DFT results

- lanthanum silver gallium sulfide (La2AgGaS5) [Cmc21, No. 36]: r2SCAN meta-GGA effective hole mass along the crystallographic c axis 2.4 m_e, effective hole mass parallel to b 3.4 m_e, mh* along a 3.6 m_e
- Cs2CaGeI6 [P4/mmm]: r2SCAN+rVV10 m* of holes parallel to the (001) plane 0.12 m_e, effective hole mass along the crystallographic c axis 7.9 m_e
- K3Sc3NpTe8 [R-3m]: r2SCAN+rVV10 m* of holes parallel to the (001) plane 0.44 m_e, effective hole mass along the crystallographic c axis 7.8 m_e
- rubidium praseodymium gadolinium oxide (Rb2PrGdO4) [P-3m1, No. 164]: r2SCAN meta-GGA m* of holes parallel to the (001) plane 4.7 m_e
- RbCuCl4 [C2/c]: r2SCAN+rVV10 effective hole mass parallel to b 6.0 m_e, hole effective mass at 2° from the a axis 10 m_e, valence-band hole effective mass at an angle of 2° to the reciprocal axis c* 17 m_e
- Sr3SnBr8 [C222]: r2SCAN+rVV10 effective hole mass along the crystallographic c axis 1.2 m_e, mh* along a 2.0 m_e
- Li3Mn3CrO8 [C2/m]: r2SCAN+U mh* along a 4.2 m_e, effective hole mass parallel to b 5.0 m_e
- K2TbDyS4 [P2/m]: r2SCAN+rVV10 mh* along a 0.61 m_e, effective hole mass parallel to b 0.61 m_e, out-of-plane hole effective mass (⊥ ab) 3.6 m_e
- silver copper mercury iodide (AgCuHgI4) [P222, No. 16]: r2SCAN+rVV10 mh* along a 1.3 m_e, effective hole mass parallel to b 1.4 m_e, effective hole mass along the crystallographic c axis 1.5 m_e
- barium calcium zinc fluoride (BaCaZnF6) [Imma, No. 74]: r2SCAN meta-GGA effective hole mass along the crystallographic c axis 1.1 m_e, effective hole mass parallel to b 2.1 m_e
- thallium calcium manganese bromide (Tl2CaMnBr6) [R-3, No. 148]: r2SCAN+U+rVV10 m* of holes parallel to the (001) plane 2.2 m_e, effective hole mass along the crystallographic c axis 5.1 m_e
- cesium titanium fluoride (Cs3TiF7) [P4/mbm, No. 127]: r2SCAN meta-GGA m* of holes parallel to the (001) plane 2.3 m_e
- RaThSb2 [R-3m]: r2SCAN+rVV10 m* of holes parallel to the (001) plane 0.38 m_e, effective hole mass along the crystallographic c axis 0.81 m_e
- praseodymium copper sulfide (PrCuS2) [P21/c, No. 14]: r2SCAN meta-GGA hole eff. mass (8° from [101]) 0.36 m_e, hole eff. mass (11° from [10−1]) 1.2 m_e, effective hole mass parallel to b 1.7 m_e
- lanthanum silver sulfide (La2AgS4) [P21/c, No. 14]: r2SCAN meta-GGA valence-band hole effective mass at an angle of 3° to the reciprocal axis c* 2.0 m_e, effective hole mass parallel to b 2.2 m_e, hole effective mass at 3° from the a axis 2.4 m_e
- Cu2BeGeTe4 [I-4]: r2SCAN+rVV10 m* of holes parallel to the (001) plane 0.40 m_e, effective hole mass along the crystallographic c axis 0.38 m_e